First-principles data

InNiTi (space group P6₃/mmc, hexagonal); r2SCAN; volume of the conventional unit cell: 93.97 Å³; number of formula units Z: 2; volume per atom: 15.66 Å³
SnZn₂AuSr (space group Imm2, orthorhombic); PBEsol; unit-cell volume (Z = 2): 218.1 Å³
Pa2Se4Cl (space group Ima2); r2SCAN+rVV10; unit cell volume (28 atoms): 783.7 Å³
cubic perovskite NiRbF₃; r2SCAN; volume of the unit cell: 67.50 Å³; number of atoms in the cell: 5; volume per atom: 13.50 Å³
AlGa₃P₂As₂ (space group Amm2, orthorhombic); PBEsol+D3; volume of the unit cell: 343.6 Å³; number of formula units Z: 2
RuAl2 (space group I4/mmm); PBEsol; volume of the conventional unit cell (Z = 2): 81.99 Å³; volume per atom: 13.67 Å³
BiZnSr₂P (space group P2₁/m, monoclinic); r2SCAN+rVV10; cell volume: 305.5 Å³; number of formula units Z: 2
ordered PdGe₀.₂₅Si₀.₇₅ (space group Pm, monoclinic); PET-OMat-S (machine-learned potential); unit cell volume (8 atoms): 123.7 Å³
ordered Sr₀.₅Ca₀.₅Te (space group P4/mmm, tetragonal); PET-OMat-S (machine-learned potential); cell volume: 142.0 Å³; number of atoms in the cell: 4; volume per atom: 35.51 Å³
Mn₂KF₇ (space group Cmmm, orthorhombic); PBEsol; unit cell volume: 264.1 Å³; number of formula units Z: 2; volume per atom: 13.20 Å³
PbSnS₂ (space group P4/mmm, tetragonal); PBEsol; volume of the conventional unit cell (Z = 1): 99.05 Å³
ordered In₀.₅Ga₀.₅P₀.₅As₀.₅ (space group P3m1, trigonal); PBE; unit-cell volume: 101.4 Å³; number of atoms in the cell: 4; volume per atom: 25.34 Å³